formula  space group  system  theory  result  measured
ordered In0.25Ga0.25Al0.5N  C2/m  at 8 GPa  PBEsol  lowest ω_opt(Γ) (< 0 if imaginary) 153.5 cm-1  -
calcium gallium oxide CaGa2O4  P21/m  -  PBEsol  lowest ω_opt(Γ) (< 0 if imaginary) 121.3 cm-1; mean clamped-ion dielectric constant 3.925; long-wavelength refractive index n∞ averaged over polarisation directions 1.981  CaGa2O4 (phase not stated): refractive index = 1.751 (at 589 nm, least principal value)